{"compound": "tetragonal USF", "space_group": "P4/nmm", "method": "r²SCAN", "distance to the convex hull [meV per atom]": 0.0, "cohesive energy per atom [eV per atom]": 5.99, "total DOS at the Fermi energy [per eV per atom]": 0.23, "γ_band [mJ/(mol K²)]": 1.65, "crystallographic density Dx [g/cc]": 8.83}
{"compound": "K3TlBr4", "space_group": "Pm-3m", "method": "PET-OMAD-S (machine-learned potential)", "mean linear thermal expansivity at 300 K [×10⁻⁶ K⁻¹]": 36.60, "Grüneisen γ(300 K)": 1.575, "constant-pressure heat capacity (Cp) at 300 K [J/(mol K)]": 207.04, "298.15 K entropy [J/(mol K)]": 415.12}
{"compound": "hexagonal VTiAs", "space_group": "P-62m", "method": "PBEsol+DMFT", "electronic heat capacity coefficient [mJ/(mol K²)]": 20.244}
{"compound": "tetragonal Mo2V5Ta", "space_group": "I4/mmm", "method": "r²SCAN", "distance to the convex hull [meV per atom]": 87, "cohesive energy per atom [eV per atom]": 5.36, "total DOS at the Fermi energy [per eV per atom]": 1.02, "γ_band [mJ/(mol K²)]": 19.28, "crystallographic density Dx [g/cc]": 8.98, "ΔEf with SOC [eV per atom]": -0.044}